First-principles data

Task: estimate the PET-MAD-S 1.6 (machine-learned potential) result for LaHg2Zn in Fm-3m.
Answer: longitudinal speed of sound in a polycrystal 2.632 km/s, transverse speed of sound in a polycrystal 0.660 km/s and elastic Debye temperature 78.30 K